{"compound": "Ho3Cu3AlSi2", "space_group": "P-62m", "system": "(20-21) face", "method": "DFT-r2SCAN", "surface formation energy [J/m2]": 1.4}
{"compound": "LiCa7Cu8O16", "space_group": "Cm", "system": "(100) face", "method": "DFT-r2SCAN", "surface formation energy [J/m2]": 1.1}
{"compound": "ordered PbS0.75Se0.25", "space_group": "Pmmn", "system": "(010) face, 9.0 Å slab", "method": "DFT-PBEsol", "surface formation energy [J/m2]": 0.3}
{"compound": "ordered CdSnSb0.5P1.5", "space_group": "C2", "system": "(100) face, terminated by a half layer of P, with Cd beneath", "method": "r2SCAN+rVV10", "surface formation energy [J/m2]": 0.8}
{"compound": "LaTiTaO6", "space_group": "P-31m", "system": "(10-13) face", "method": "DFT-r2SCAN", "surface formation energy [J/m2]": 0.9}
{"compound": "CuNiSe2", "space_group": "P-1", "system": "(-111) face", "method": "DFT-r2SCAN", "surface formation energy [J/m2]": 0.5}
{"compound": "CsV4O8", "space_group": "Cm", "system": "(11-2) surface", "method": "DFT-r2SCAN", "remark": "may be polar", "surface formation energy [J/m2]": 0.4}
{"compound": "ordered Hf0.5Ti0.5O2", "space_group": "I4_1md", "system": "(100) face, O-terminated, with HfTiO2 beneath", "method": "DFT-r2SCAN", "surface formation energy [J/m2]": 0.9}
{"compound": "NaMoAs2", "space_group": "P-6m2", "system": "(11-21) face", "method": "r2SCAN+rVV10", "surface formation energy [J/m2]": 0.7}
{"compound": "Cr5C4N", "space_group": "Amm2", "system": "(011) face, non-spin-polarized", "method": "DFT-PBEsol", "surface formation energy [J/m2]": 3.8}
{"compound": "Ag2CuTaTe4", "space_group": "P-42m", "system": "(001) surface, ending in half a plane of Cu over 2 Te", "method": "r2SCAN+rVV10", "surface formation energy [J/m2]": 0.5}
{"compound": "chalcopyrite ZnGeAs2", "system": "(100) face", "method": "DFT-r2SCAN", "surface formation energy [J/m2]": 0.8}